DFT results

* trigonal KScSe2 [P-3m1, #164]: PET-OMAD-S (machine-learned potential) heat of formation -1.61 eV atom⁻¹
* tetragonal MnZn2P2 [P-4m2, #115]: r2SCAN+rVV10 heat of formation -0.36 eV atom⁻¹
* monoclinic Ca2PtRhO6 [C2/m, #12]: DFT-r2SCAN heat of formation -1.86 eV atom⁻¹
* rhombohedral Bi2RuTe4 [R-3m, #166]: r2SCAN+rVV10 heat of formation -0.11 eV atom⁻¹